Calculated properties

Ba2VO3H (Immm) by PET-OMat-S (machine-learned potential) => volume per atom 15.7 Å³/atom
Mg6ZnCoO8 (P4/mmm) by r2SCAN+U shifted to the HSE06 gap => refractive index extrapolated to infinite wavelength 1.80, ion-clamped dielectric constant 3.23, refractive index at 589 nm 1.82, birefringence in the long-wavelength limit 0.004, birefringence at 589 nm 0.005, Abbe's number 47
barium nickel vanadate (R-3) by r2SCAN+U => number of electrons in occupied 5p states per Ba atom 5.9, band center ε_5p − E_VBM of occupied Ba states -10.69 eV, number of electrons in occupied 3d states per Ni atom 8.2, band center ε_3d − E_VBM of occupied Ni states -2.40 eV, number of electrons in occupied 3d states per V atom 2.9, band center ε_3d − E_VBM of occupied V states -3.34 eV
BaSr2GaO4F (I4/mcm) by DFT-r2SCAN => vibrational contribution to the free energy at 50 K 48 meV atom⁻¹, vibrational contribution to the free energy at 100 K 46 meV atom⁻¹, vibrational contribution to the free energy at 200 K 33 meV atom⁻¹, vibrational contribution to the free energy at 298 K 10 meV atom⁻¹, vibrational contribution to the free energy at 600 K -99 meV atom⁻¹, vibrational contribution to the free energy at 1000 K -301 meV atom⁻¹